{"compound": "monoclinic IrAsP", "space_group": "P2₁", "method": "r2SCAN", "elastic constant (C44) [GPa]": 113, "elastic constant (C55) [GPa]": 106, "elastic constant (C66) [GPa]": 131, "elastic constant (C15) [GPa]": 16.6, "elastic constant (C25) [GPa]": -21.2, "elastic constant (C35) [GPa]": -31.5}
{"compound": "LaCuAu4Ga2", "space_group": "R-3m", "method": "r2SCAN", "remark": "metallic, and in good metals electrons carry most of the heat", "bulk over shear modulus": 3.84, "longitudinal sound speed [km/s]": 3.38, "transverse sound speed [km/s]": 1.49, "mean sound speed [km/s]": 1.68, "Debye temperature [K]": 187, "minimum lattice thermal conductivity [W/(m K)]": 0.50}
{"compound": "hexagonal potassium dimesoperiodate (K₄I₂O₉)", "space_group": "P6₃/mmc", "method": "r2SCAN", "field gradient Vzz (I) [×10²¹ V/m²]": 11.9, "field gradient's asymmetry (I)": 0.00, "quadrupole coupling size (I) [MHz]": 198, "highest NQR line (I) [MHz]": 59.3}
{"compound": "orthorhombic Cr₂BaTe₄", "space_group": "Pnma", "method": "r²SCAN+rVV10", "volume [Å³ per atom]": 28.4}
{"compound": "orthorhombic CuLaO₃", "space_group": "Pbcm", "method": "r2SCAN", "mean phonon frequency (La) [cm-1]": 137, "mean phonon frequency (Cu) [cm-1]": 276, "mean phonon frequency (O) [cm-1]": 411}
{"compound": "La2Ir2Ni", "space_group": "Immm", "system": "+3% biaxial strain in the (001) plane", "method": "PET-OMat-S (machine-learned potential)", "lowest optical phonon at the zone centre (negative if imaginary) [cm⁻¹]": 63.73}
{"compound": "monoclinic NH₅AlBP₂O₉", "space_group": "P2₁/c", "method": "r2SCAN", "bulk modulus [GPa]": 54}
{"compound": "orthorhombic disodium pentasulfide (Na₂S₅)", "space_group": "Pnma", "system": "hole transport", "method": "HSE06+SOC", "Seebeck coefficient at 300 K (doping 1e+18 per cm³) [μV/K]": 638, "Seebeck coefficient at 300 K (doping 1e+19 per cm³) [μV/K]": 440, "Seebeck coefficient at 300 K (doping 1e+20 per cm³) [μV/K]": 247, "Seebeck coefficient at 300 K (doping 1e+21 per cm³) [μV/K]": 76}
{"compound": "amorphous germanium-selenium-sulfur (49 at.% Ge, 15 at.% Se and 36 at.% S)", "method": "r2SCAN", "remark": "a learned potential made the glass", "static dielectric constant": 18.1}
{"compound": "rhombohedral RhScF₆", "space_group": "R3̄", "system": "hole transport", "method": "PBEsol on HSE06 bands+SOC", "remark": "At their thermal speed the carriers would travel less than 0.5 nm between collisions, so transport in bands, which the calculation assumes, doesn't hold", "highest phonon energy [meV]": 83}
{"compound": "orthorhombic NpNF", "space_group": "Pmmn", "method": "r²SCAN shifted to the HSE06 gap", "calculated onset above band gap [eV]": 0.08, "onset of direct absorption at 10 per μm [eV]": 1.92, "direct absorption at 589 nm [per μm]": 31, "efficiency of an ideal solar cell 0.5 μm thick by direct absorption [%]": 24.5}
{"compound": "Na2GaMoF8", "space_group": "Cmmm", "method": "HSE06", "sizes of the largest moments within atomic spheres (Mo) [μB]": 1.69}